Task: estimate the r²SCAN result for amorphous Cu58.6Zr41.4 (remark: a learned potential made the glass; this method failed its lab check).
Answer: total thermal conductivity at 300 K 4.98 W/(m K), electronic thermal conductivity at 300 K 4.30 W/(m K) and vibrational thermal conductivity at 300 K 0.68 W/(m K)

Q: What does r²SCAN give for AgGaSeS (Cc, #9) (T = 300 K)?
A: The cubic forces at classical thermal displacements percent of harmonic is 21, the four phonon percent of heat carrying phonons scattering is 28 and the tunnelling percent of conductivity is 16.

Q: What does HSE06 give for Sc2Ir (I4/mmm, #139)?
A: The lowest optical phonon at the zone centre (negative if imaginary) is 146.3 cm⁻¹.

Q: What does r²SCAN give for MgRh2Ge2 (P21/m, #11)?
A: The mean Bader basin volume (Mg) is 6.0 Å³, the mean Bader basin volume (Rh) is 20.9 Å³ and the mean Bader basin volume (Ge) is 16.4 Å³.

Q: What does r²SCAN+rVV10 give for C20H16Cu2N4O21V8 (P-1)?
A: The elastic constant (C45) is 0.1 GPa, the elastic constant (C46) is 2.9 GPa and the elastic constant (C56) is -0.1 GPa.

Task: estimate the PET-OMat-S (machine-learned potential) result for FeCo5Ga4 (P4/mmm, #123).
Answer: energy of formation -0.23 eV/atom

Task: estimate the HSE06 result for a missing La atom complexed with Al replacing La in hexagonal lanthana (P-3m1, #164) (remark: the host may rearrange around Al_La–v_La(-1); Al_La–v_La can rearrange into a lower defect).
Answer: transition level above valence band (-1/-3) 1.62 eV and transition level below conduction band (-1/-3) 3.69 eV

Q: What does HSE06 give for Na3Y(PO4)2 (C2/m, #12)?
A: The computed least direct gap is 6.71 eV and the computed band gap with spin-orbit coupling is 6.70 eV.

Q: What does r²SCAN give for Gd3NiAlS7 (P63, #173) (T = 300 K)?
A: The cubic forces at classical thermal displacements percent of harmonic is 17, the four phonon percent of heat carrying phonons scattering is 5 and the tunnelling percent of conductivity is 11.

Q: What does r²SCAN+rVV10 with HSE06 band edges give for RuIn3(100) covered by hexagonal CdS(11-20)?
A: The valence offset (film less substrate) is -1.80 eV and the conduction offset (film less substrate) is -0.16 eV.

Task: estimate the r²SCAN result for FeB-type hafnium monosilicide (Pnma, #62).
Answer: rms displacement along one axis at 0 K (Hf) 0.028 Å and rms displacement along one axis at 0 K (Si) 0.044 Å

Q: What does PET-OMAD-S (machine-learned potential) give for BaSrRu4Ge2AsP (Amm2)?
A: The volume is 19.2 Å³/atom.